Computed values

formula & space group & method & remark & result \\
\hline
Ga$_2$LaTi$_2$ & I4/mmm & r2SCAN & - & mass density 5.800 g/cc; ⟨d$_{NN}$⟩ 2.785 Å; unit-cell edge length a 4.191 Å; unit-cell parameter c 12.20 Å; mean Ti-site bond distance (CN = 8) 2.843 Å \\
Ca3Mg3In2 & P-62m & r2SCAN & - & mass density 2.988 g/cc; ⟨d$_{NN}$⟩ 3.183 Å; unit-cell edge length a 8.071 Å; unit-cell parameter c 4.165 Å; mean In-site bond distance (CN = 9) 3.199 Å \\
Mn$_5$O$_8$Zn$_3$ & R$\bar{3}$m & r²SCAN+U & - & mass density 5.92 g/cc; ΔE vs. competing phases 52 meV/atom \\
Ca$_7$F$_{48}$GeTe$_8$ & Imm2 & r2SCAN & - & mass density 3.13 g/cc; ΔE vs. competing phases 107 meV/atom; cohesive energy of the solid 4.04 eV/atom \\
La$_2$O$_9$Si$_3$ & P6$_3$/m & r2SCAN & - & mass density 4.15 g/cc; ΔE vs. competing phases 43 meV/atom; cohesive energy of the solid 6.73 eV/atom \\
AgAl$_3$Ba$_2$Ge$_4$ & P$\bar{4}$m2 & r2SCAN & - & mass density 5.49 g/cc \\
MoFeSi & Pnma & r2SCAN & - & mass density 7.63 g/cc; ΔE vs. competing phases 31 meV/atom; cohesive energy of the solid 5.29 eV/atom; electronic DOS g(E$_F$) 0.52 per eV per atom \\
CuSnW$_2$ & P$\bar{3}$m1 & r2SCAN & - & mass density 12.81 g/cc; cohesive energy of the solid 5.70 eV/atom; electronic DOS g(E$_F$) 0.398 per eV per atom \\
Al$_2$O$_{12}$Si$_4$ & P$\bar{1}$ & r²SCAN+rVV10 & - & mass density 2.77 g/cc; ΔE vs. competing phases 82 meV/atom; cohesive energy of the solid 6.29 eV/atom \\
amorphous silver-selenium (24 at.% Ag and 76 at.% Se) & - & r²SCAN+rVV10 & a learned potential made the glass & ρ 5.66 g/cc \\
Y4CdIn3 & P4/mmm & r2SCAN & - & mass density 6.40 g/cc; ΔE vs. competing phases 19 meV/atom; electronic DOS g(E$_F$) 0.54 per eV per atom \\
Ge2TcO6 & P1 & r2SCAN & - & mass density 6.33 g/cc; ΔE vs. competing phases 26 meV/atom; cohesive energy of the solid 5.19 eV/atom \\
InNi$_2$Th & Pmma & r2SCAN & - & mass density 10.17 g/cc; ΔE vs. competing phases 1 meV/atom; cohesive energy of the solid 4.86 eV/atom; electronic DOS g(E$_F$) 0.42 per eV per atom \\
AlCaNbO$_5$ & Cc & r2SCAN & - & mass density 3.96 g/cc; ΔE vs. competing phases 23 meV/atom; cohesive energy of the solid 6.50 eV/atom \\
NaTaWN4 & Pm & r2SCAN & - & mass density 7.85 g/cc; ΔE vs. competing phases 58 meV/atom; cohesive energy of the solid 5.95 eV/atom \\
AsCuO$_4$Zn & P3$_1$ & r²SCAN+U & - & mass density 4.48 g/cc; ΔE vs. competing phases 82 meV/atom \\